DFT results

compound & space group & theory & result \\
\hline
alpha-Zr & - & rev-vdW-DF2 & conventional cell volume (2 atoms) 45.74 Å³ \\
trigonal MgCd$_{2}$ZnTe$_{4}$ & P3m1, no. 156 & DFT (LDA) & conventional cell volume 247.7 Å³; number of formula units Z 1; volume per atom 30.96 Å³ \\
Co2Si & Fm-3m & HSEsol & conventional cell volume (Z = 4) 138.0 Å³ \\
monoclinic AgHgAuS$_{2}$ & P2$_{1}$/m, no. 11 & r²SCAN+rVV10 & conventional cell volume (Z = 2) 228.8 Å³; volume per atom 22.88 Å³ \\
fluorite-type SrCl$_{2}$ & Fm-3m, no. 225 & PET-OMat-S (machine-learned potential) & conventional cell volume 349.7 Å³; number of formula units Z 4 \\
orthorhombic VSi$_{2}$ & Fddd, no. 70 & hybrid DFT (HSE06) & conventional cell volume (Z = 8) 297.6 Å³ \\
orthorhombic RhPb$_{2}$ & Cmce, no. 64 & DFT (r2SCAN) & conventional cell volume (24 atoms) 558.4 Å³ \\
orthorhombic Fe$_{2}$Ru$_{3}$Ni$_{3}$ & Pmmm, no. 47 & PET-OMat-S (machine-learned potential) & conventional cell volume (8 atoms) 97.41 Å³ \\
BaCuAs & P-6m2 & MS-B86bl & conventional cell volume (3 atoms) 75.62 Å³ \\
trigonal NaCaCeF$_{6}$ & P3, no. 143 & r²SCAN+U & conventional cell volume (9 atoms) 117.6 Å³; volume per atom 13.07 Å³ \\
orthorhombic HfMoP$_{2}$ & Imm2, no. 44 & DFT-PBE & conventional cell volume (Z = 2) 129.4 Å³ \\
tetragonal Sc$_{5}$Mg$_{2}$Rh$_{2}$Ga & P4/mbm, no. 127 & DFT (r2SCAN) & conventional cell volume 418.0 Å³; number of atoms in the cell 20 \\
tetragonal SrIrRhB$_{2}$ & I-4m2, no. 119 & HSE12s & conventional cell volume (Z = 2) 160.7 Å³ \\
Li3GaN2 & Ia-3 & DFT (r2SCAN) & conventional cell volume (Z = 16) 873.4 Å³ \\
trigonal PtAuAs$_{2}$ & P-3m1, no. 164 & MS2 & conventional cell volume 74.89 Å³; number of formula units Z 1 \\
cubic Al$_{2}$PdAu & Fm-3m, no. 225 & r²SCAN+rVV10 & conventional cell volume (16 atoms) 238.6 Å³ \\
tetragonal HfZrN$_{2}$ & P4/mmm, no. 123 & SevenNet-l3i5 (machine-learned potential) & conventional cell volume (4 atoms) 47.84 Å³ \\
rock-salt CeN & - & DFT-PBE & conventional cell volume 129.0 Å³; number of formula units Z 4; volume per atom 16.13 Å³ \\
monoclinic MnP$_{2}$O$_{7}$ & P2$_{1}$, no. 4 & DFT (r2SCAN) & conventional cell volume (20 atoms) 237.8 Å³; volume per atom 11.89 Å³ \\
AgSeO3 & P21/m, monoclinic & MACE-MPA-0 (machine-learned potential) & conventional cell volume (Z = 4) 272.1 Å³ \\
monoclinic In$_{4}$Al$_{2}$NAs$_{5}$ & Pm, no. 6 & DFT (r2SCAN) & conventional cell volume (12 atoms) 288.9 Å³ \\
trigonal InAlPAs & P3m1, no. 156 & RPBE & conventional cell volume 102.0 Å³; number of atoms in the cell 4 \\
HfZr3O8 & Pmm2 & DFT-PBEsol & conventional cell volume 250.3 Å³; number of formula units Z 1 \\
monoclinic Sc$_{4}$SbTe$_{3}$ & P2/c, no. 13 & MACE-MPA-0 (machine-learned potential) & conventional cell volume 412.1 Å³; number of formula units Z 2 \\
monoclinic LiYb(CO$_{3}$)$_{2}$ & C2/c, no. 15 & DFT (r2SCAN) & conventional cell volume (40 atoms) 402.4 Å³ \\
tetragonal AgF$_{2}$ & I4/mcm, no. 140 & hybrid DFT (HSE06) & conventional cell volume 361.7 Å³; number of atoms in the cell 24; volume per atom 15.07 Å³ \\
BaBiAsO6 & P312 & BEEF-vdW & conventional cell volume 146.0 Å³; number of formula units Z 1 \\
Mg3LuSc2N3O3 & C2/m & SevenNet-l3i5 (machine-learned potential) & conventional cell volume (24 atoms) 268.0 Å³; volume per atom 11.17 Å³ \\
C11H12N2OS & P-1 & r²SCAN+rVV10 & conventional cell volume (Z = 2) 490.3 Å³; volume per atom 9.080 Å³ \\
tetragonal Cu$_{3}$NbSe$_{4}$ & I-42m, no. 121 & PET-OMAD-S (machine-learned potential) & conventional cell volume 338.1 Å³; number of formula units Z 2 \\
tetragonal Sc$_{4}$ZrN$_{4}$ & I4/m, no. 87 & DFT-PBEsol & conventional cell volume 227.6 Å³; number of atoms in the cell 18 \\
monoclinic PtNbSe$_{4}$ & P2/m, no. 10 & rVV10 & conventional cell volume (Z = 1) 139.6 Å³ \\